r2SCAN run on NiRh4IrGa2 [P4/mmm] finished: principal component of the electric field gradient at the nickel site = 0.72 ×10²¹ V/m², Ni quadrupolar asymmetry parameter ηQ = 0.00, absolute value of the nuclear quadrupole coupling constant of nickel = 2.83 MHz, frequency of the uppermost Ni NQR line = 1.41 MHz, principal component of the electric field gradient at the rhodium site = 4.04 ×10²¹ V/m², Rh quadrupolar asymmetry parameter ηQ = 0.14
r²SCAN+rVV10 run on F6Hg3Nb [P-31m] finished: principal component of the electric field gradient at the niobium site = -2.84 ×10²¹ V/m², Nb quadrupolar asymmetry parameter ηQ = 0.00, absolute value of the nuclear quadrupole coupling constant of niobium = 22.0 MHz, frequency of the uppermost Nb NQR line = 3.67 MHz, principal component of the electric field gradient at the fluorine site = 3.49 ×10²¹ V/m², F quadrupolar asymmetry parameter ηQ = 0.26
r2SCAN run on Pd3BiSb2 [Cmcm] finished: principal component of the electric field gradient at the bismuth site = 13.1 ×10²¹ V/m², Bi quadrupolar asymmetry parameter ηQ = 0.64, absolute value of the nuclear quadrupole coupling constant of bismuth = 133 MHz, frequency of the uppermost Bi NQR line = 21.5 MHz, principal component of the electric field gradient at the antimony site = 3.46 ×10²¹ V/m², Sb quadrupolar asymmetry parameter ηQ = 0.36
r²SCAN+rVV10 run on SrCaN [R3m] finished: principal component of the electric field gradient at the strontium site = -3.15 ×10²¹ V/m², Sr quadrupolar asymmetry parameter ηQ = 0.00, absolute value of the nuclear quadrupole coupling constant of strontium = 23.3 MHz, frequency of the uppermost Sr NQR line = 3.88 MHz, principal component of the electric field gradient at the calcium site = 1.62 ×10²¹ V/m², Ca quadrupolar asymmetry parameter ηQ = 0.00
r²SCAN+rVV10 run on C10H10CdI2N10 [P-1] finished: principal component of the electric field gradient at the cadmium site = 2.42 ×10²¹ V/m², Cd quadrupolar asymmetry parameter ηQ = 0.58
r2SCAN run on B4NbSc [Immm] finished: principal component of the electric field gradient at the scandium site = 1.89 ×10²¹ V/m², Sc quadrupolar asymmetry parameter ηQ = 0.15, absolute value of the nuclear quadrupole coupling constant of scandium = 10.0 MHz, frequency of the uppermost Sc NQR line = 2.15 MHz, principal component of the electric field gradient at the niobium site = 4.34 ×10²¹ V/m², Nb quadrupolar asymmetry parameter ηQ = 0.38
r2SCAN run on Y2NbFeSi2 [P-4m2] finished: principal component of the electric field gradient at the iron site = 4.10 ×10²¹ V/m², Fe quadrupolar asymmetry parameter ηQ = 0.00, principal component of the electric field gradient at the silicon site = 2.08 ×10²¹ V/m², Si quadrupolar asymmetry parameter ηQ = 0.85
r2SCAN run on Ag2F8HgTc [P2/m] finished: principal component of the electric field gradient at the silver site = 2.82 ×10²¹ V/m², Ag quadrupolar asymmetry parameter ηQ = 0.07, principal component of the electric field gradient at the technetium site = 3.08 ×10²¹ V/m², Tc quadrupolar asymmetry parameter ηQ = 0.58, absolute value of the nuclear quadrupole coupling constant of technetium = 9.62 MHz, frequency of the uppermost Tc NQR line = 1.56 MHz
r2SCAN run on ScZn2Zr6 [C2/m] finished: principal component of the electric field gradient at the scandium site = -1.83 ×10²¹ V/m², Sc quadrupolar asymmetry parameter ηQ = 0.10, absolute value of the nuclear quadrupole coupling constant of scandium = 9.71 MHz, frequency of the uppermost Sc NQR line = 2.08 MHz, principal component of the electric field gradient at the zinc site = -2.06 ×10²¹ V/m², Zn quadrupolar asymmetry parameter ηQ = 0.10
r2SCAN run on AgAlGa4 [C2/c] finished: principal component of the electric field gradient at the silver site = -2.03 ×10²¹ V/m², Ag quadrupolar asymmetry parameter ηQ = 0.41, principal component of the electric field gradient at the aluminum site = 0.84 ×10²¹ V/m², Al quadrupolar asymmetry parameter ηQ = 0.90, absolute value of the nuclear quadrupole coupling constant of aluminum = 2.98 MHz, frequency of the uppermost Al NQR line = 0.801 MHz
r2SCAN run on La2CoGa10 [I4/mmm] finished: principal component of the electric field gradient at the lanthanum site = 4.59 ×10²¹ V/m², La quadrupolar asymmetry parameter ηQ = 0.00, absolute value of the nuclear quadrupole coupling constant of lanthanum = 22.9 MHz, frequency of the uppermost La NQR line = 4.90 MHz, principal component of the electric field gradient at the cobalt site = -0.66 ×10²¹ V/m², Co quadrupolar asymmetry parameter ηQ = 0.00
r2SCAN run on AlW3 [Cmmm] finished: principal component of the electric field gradient at the aluminum site = -2.44 ×10²¹ V/m², Al quadrupolar asymmetry parameter ηQ = 0.88, absolute value of the nuclear quadrupole coupling constant of aluminum = 8.63 MHz, frequency of the uppermost Al NQR line = 2.33 MHz
r2SCAN run on SrZn2In5 [Immm] finished: principal component of the electric field gradient at the strontium site = -0.84 ×10²¹ V/m², Sr quadrupolar asymmetry parameter ηQ = 0.52, absolute value of the nuclear quadrupole coupling constant of strontium = 6.20 MHz, frequency of the uppermost Sr NQR line = 1.01 MHz, principal component of the electric field gradient at the zinc site = 1.73 ×10²¹ V/m², Zn quadrupolar asymmetry parameter ηQ = 0.68
r²SCAN+rVV10 run on AcBr6CdK [P-31c] finished: principal component of the electric field gradient at the potassium site = 0.121 ×10²¹ V/m², K quadrupolar asymmetry parameter ηQ = 0.00, absolute value of the nuclear quadrupole coupling constant of potassium = 0.177 MHz, frequency of the uppermost K NQR line = 0.088 MHz, principal component of the electric field gradient at the cadmium site = -0.66 ×10²¹ V/m², Cd quadrupolar asymmetry parameter ηQ = 0.00
r²SCAN+rVV10 run on ordered Cs0.5Rb0.5GdTe2 [P-6m2] finished: principal component of the electric field gradient at the cesium site = -10.8 ×10²¹ V/m², Cs quadrupolar asymmetry parameter ηQ = 0.00, absolute value of the nuclear quadrupole coupling constant of cesium = 0.892 MHz, frequency of the uppermost Cs NQR line = 0.191 MHz, principal component of the electric field gradient at the rubidium site = -3.81 ×10²¹ V/m², Rb quadrupolar asymmetry parameter ηQ = 0.00
r²SCAN+U run on O6RhWYb2 [C2/m] finished: principal component of the electric field gradient at the rhodium site = -8.82 ×10²¹ V/m², Rh quadrupolar asymmetry parameter ηQ = 0.11, principal component of the electric field gradient at the tungsten site = -29.3 ×10²¹ V/m², W quadrupolar asymmetry parameter ηQ = 0.18
r2SCAN run on As3PS3Sc8 [R-3m] finished: principal component of the electric field gradient at the arsenic site = 1.59 ×10²¹ V/m², As quadrupolar asymmetry parameter ηQ = 0.72, absolute value of the nuclear quadrupole coupling constant of arsenic = 12.0 MHz, frequency of the uppermost As NQR line = 6.48 MHz, principal component of the electric field gradient at the phosphorus site = -0.24 ×10²¹ V/m², P quadrupolar asymmetry parameter ηQ = 0.00
r2SCAN run on Ca3Cu6Ga2 [Im-3m] finished: principal component of the electric field gradient at the calcium site = 2.34 ×10²¹ V/m², Ca quadrupolar asymmetry parameter ηQ = 0.00, absolute value of the nuclear quadrupole coupling constant of calcium = 2.31 MHz, frequency of the uppermost Ca NQR line = 0.495 MHz, principal component of the electric field gradient at the copper site = 5.44 ×10²¹ V/m², Cu quadrupolar asymmetry parameter ηQ = 0.03
r2SCAN run on As3Ni4SnSr2 [P-4m2] finished: principal component of the electric field gradient at the strontium site = -2.05 ×10²¹ V/m², Sr quadrupolar asymmetry parameter ηQ = 0.92, absolute value of the nuclear quadrupole coupling constant of strontium = 15.2 MHz, frequency of the uppermost Sr NQR line = 2.34 MHz, principal component of the electric field gradient at the tin site = -22.5 ×10²¹ V/m², Sn quadrupolar asymmetry parameter ηQ = 0.00
r²SCAN+rVV10 run on Na4CeAc3S8 [R-3m] finished: principal component of the electric field gradient at the actinium site = 12.5 ×10²¹ V/m², Ac quadrupolar asymmetry parameter ηQ = 0.26
r2SCAN run on Rh2Ir9Pt [P4/mmm] finished: principal component of the electric field gradient at the rhodium site = -0.31 ×10²¹ V/m², Rh quadrupolar asymmetry parameter ηQ = 0.00
r2SCAN run on Fe6Si5V [Immm] finished: principal component of the electric field gradient at the vanadium site = -0.47 ×10²¹ V/m², V quadrupolar asymmetry parameter ηQ = 0.47, absolute value of the nuclear quadrupole coupling constant of vanadium = 0.592 MHz, frequency of the uppermost V NQR line = 0.124 MHz
r2SCAN run on FrGa(SeO4)2 [C2/m] finished: principal component of the electric field gradient at the selenium site = -5.57 ×10²¹ V/m², Se quadrupolar asymmetry parameter ηQ = 0.35
r²SCAN+rVV10 run on Cl5KSnSr [C2/c] finished: principal component of the electric field gradient at the potassium site = 1.38 ×10²¹ V/m², K quadrupolar asymmetry parameter ηQ = 0.19, absolute value of the nuclear quadrupole coupling constant of potassium = 2.01 MHz, frequency of the uppermost K NQR line = 1.01 MHz, principal component of the electric field gradient at the strontium site = -5.10 ×10²¹ V/m², Sr quadrupolar asymmetry parameter ηQ = 0.85